DFT results

MACE-MPA-0 (machine-learned potential) gives Ta4SnC2P [P-6m2] a lowest optical phonon at the zone centre (negative if imaginary) of 60.19 cm⁻¹.